First-principles data

formula; symmetry; functional; result
gold bismuth arsenide AuBi₂As; R3m, rhombohedral; r2SCAN+rVV10; ρλ along the worst axis 15.9 ×10⁻¹⁶ Ω m²
orthorhombic perovskite thulium nickelate; -; r2SCAN+U; "ρλ along the worst axis 60.1 ×10⁻¹⁶ Ω m²; degree of transport spin polarisation 100 %"
magnesium rhodium silicide Mg₂RhSi; P6₃/mmc, hexagonal; r²SCAN; ρλ along the worst axis 266 ×10⁻¹⁶ Ω m²
Y-Ga-Al compound Y₃Ga₁₂Al; P4/mmm, tetragonal; r²SCAN; ρλ along the worst axis 19.4 ×10⁻¹⁶ Ω m²
titanium tin nitride Ti₅Sn₃N; P6₃/mcm, hexagonal; r²SCAN; ρλ along the worst axis 29.7 ×10⁻¹⁶ Ω m²
Hf-Ti-Al compound Hf₃Ti₂Al₃; P6₃/mcm, hexagonal; r²SCAN; ρλ along the worst axis 24.3 ×10⁻¹⁶ Ω m²
BaCaPd8B2; P6/mmm; r²SCAN; ρλ along the worst axis 27.5 ×10⁻¹⁶ Ω m²
V-Ni-Pt compound VNi₂Pt; I4̄m2, tetragonal; r²SCAN; ρλ along the worst axis 13.6 ×10⁻¹⁶ Ω m²
Mg-Ag-Zn compound MgAg₂Zn₆; Immm, orthorhombic; r²SCAN; ρλ along the worst axis 11.2 ×10⁻¹⁶ Ω m²
Ru2AlSi; P4/mmm; r²SCAN; ρλ along the worst axis 10.4 ×10⁻¹⁶ Ω m²